DFT results

[r2SCAN+U] TiNaCl2F2 (#15): E_above_hull = 39 meV atom⁻¹, density = 2.52 g cm⁻³
[r2SCAN] Be3Cd3SSe5 (#8): calculated min. direct gap = 2.030 eV
[HSE06] amorphous Si40N40O20, Pb_Si defect (remark: this method missed its lab check in oxides; a learned potential made the glass): standard deviation of the vertical 0 → -1 trap level above the valence band edge, taken over sites = 0.40 eV, standard deviation of the vertical -1 → 0 trap level above the valence band edge, taken over sites = 0.45 eV, standard deviation of the vertical -1 → -2 trap level above the valence band edge, taken over sites = 0.41 eV
[r2SCAN] Pt2ZrAl (P63/mmc), (10-11) surface, ending in half a plane of Al over Zr: specific surface energy = 2.12 J/m^2
[r2SCAN+rVV10] In4Sb3As (#215): percentage of solar radiation absorbed by an opaque slab = 61 %, luminous transmittance of a 10 nm thick film = 34 %, avg. Im ε_inter for λ from 800 to 2500 nm = 3.4
[PBEsol] HgAsOSe (#5): formation enthalpy = -0.46 eV atom⁻¹
[LDA] Au5Cr (#12): calculated band gap Eg = 0.00 eV
[r2SCAN] AlIn3P2 (#72), on the lattice of Na3AlP2: DOS near EF (about ±0.4 eV) = 0.346 states/eV per atom